At the r²SCAN level, Li<sub>5</sub>Nb<sub>6</sub>O<sub>18</sub> (P1) shows a unit cell volume (58 atoms) of 639.7 Å³.

At the r²SCAN+U+rVV10 level, K<sub>3</sub>Mo<sub>2</sub>Cl<sub>9</sub> (P6<sub>3</sub>/m) shows a cell volume V of 741.7 Å³ and a number of atoms in the cell of 28.

According to MS-B86bl, Mg<sub>4</sub>GaSn (P4/mmm) has a conventional cell volume (6 atoms) of 148.7 Å³ and a volume per atom of 24.79 Å³.

At the r²SCAN+rVV10 level, RbHfNOF<sub>6</sub> (P3m1) shows a unit cell volume (10 atoms) of 151.9 Å³.

At the MACE-MPA-0 (machine-learned potential) level, PbSnZr<sub>2</sub>O<sub>6</sub> (P4/mmm) shows a unit cell volume (10 atoms) of 147.8 Å³.

At the MACE-MPA-0 (machine-learned potential) level, TiNiB (P-3m1) shows a unit cell volume (6 atoms) of 66.78 Å³.

According to PW91, ZrPtSi2 (Pmc21) has a cell volume V (Z = 2) of 134.9 Å³.

According to PET-OMat-S (machine-learned potential), rock-salt ZnS (Fm-3m) has a volume of the conventional unit cell of 133.4 Å³, a number of formula units Z of 4 and a volume per atom of 16.67 Å³.

According to r²SCAN+rVV10, C9H13Cl2N3O (P-1) has a volume of the unit cell of 530.3 Å³ and a number of atoms in the cell of 56.

According to MEAM (force field), face-centered cubic Pd has a volume of the conventional unit cell of 58.82 Å³ and a number of atoms in the cell of 4.

According to PBEsol, cubic ZnTe has a conventional cell volume (8 atoms) of 223.4 Å³.

According to HSE06, Cs2PdAs2 (Cmcm) has a unit cell volume (Z = 4) of 697.2 Å³.

At the AM05 level, scheelite LuNbO<sub>4</sub> (I4<sub>1</sub>/a) shows a unit cell volume (Z = 4) of 283.5 Å³.

At the MACE-MPA-0+D3(BJ) (machine-learned potential) level, MgGa<sub>2</sub>GeN<sub>4</sub> (Amm2) shows a conventional cell volume (Z = 2) of 188.1 Å³ and a volume per atom of 11.75 Å³.

According to HSE06, AlB2P3 (P3m1) has a cell volume (6 atoms) of 85.92 Å³.

According to PBEsol, CsNa<sub>2</sub>As (Fm-3m) has a cell volume (16 atoms) of 450.4 Å³ and a volume per atom of 28.15 Å³.

At the revPBE level, SrGa2O4 (P21/c) shows a unit-cell volume (Z = 8) of 859.0 Å³.

According to r²SCAN, Ga<sub>4</sub>In<sub>2</sub>N<sub>2</sub>SbAs<sub>3</sub> (P1) has a cell volume (Z = 1) of 249.4 Å³.

According to r²SCAN, Pb5Se6 (C2/m) has a unit cell volume of 662.9 Å³, a number of formula units Z of 2 and a volume per atom of 30.13 Å³.

According to HSEsol, MgLaNi2P2 (P-3m1) has a volume of the unit cell (Z = 1) of 92.63 Å³.

At the r²SCAN+rVV10 level, cubic perovskite AgMgF<sub>3</sub> shows a volume of the conventional unit cell of 58.95 Å³ and a number of formula units Z of 1.

According to r²SCAN, La4Cu2O (I4/mmm) has a volume of the conventional unit cell (Z = 2) of 357.9 Å³.

According to PET-MAD-S 1.6 (machine-learned potential), Ag<sub>2</sub>HgSnSe<sub>4</sub> (I-42m) has a cell volume V (Z = 2) of 451.5 Å³.

At the PBEsol level, AgRhO<sub>2</sub> (R-3m) shows a cell volume (hexagonal axes) of 143.1 Å³ and a number of formula units Z of 3.

At the r²SCAN+U level, MgCr<sub>3</sub>O(PO<sub>4</sub>)<sub>3</sub> (P2<sub>1</sub>/m) shows a unit-cell volume (40 atoms) of 457.2 Å³.

According to r²SCAN+rVV10, MgPt3 (I4/mmm) has a unit cell volume of 240.8 Å³, a number of formula units Z of 4 and a volume per atom of 15.05 Å³.

According to r²SCAN+U, Bi<sub>2</sub>MnFeO<sub>6</sub> (P1) has a cell volume V of 125.9 Å³ and a number of atoms in the cell of 10.

At the SevenNet-0 (machine-learned potential) level, V<sub>2</sub>Pd<sub>5</sub>Pt (I4/mmm) shows a unit cell volume of 238.1 Å³, a number of atoms in the cell of 16 and a volume per atom of 14.88 Å³.

According to r²SCAN, Nb2MoRu (Fm-3m) has a volume of the unit cell (Z = 4) of 259.2 Å³.

At the r²SCAN level, Sr<sub>2</sub>YInAg<sub>2</sub>Se<sub>6</sub> (Cm) shows a cell volume (Z = 2) of 618.1 Å³.

According to PW91, HfO2 (P42/nmc) has a volume of the conventional unit cell of 67.22 Å³ and a number of atoms in the cell of 6.

According to CHGNet 0.3.0 (machine-learned potential), La2TiScO6 (P4/mmm) has a volume of the unit cell of 130.3 Å³ and a number of atoms in the cell of 10.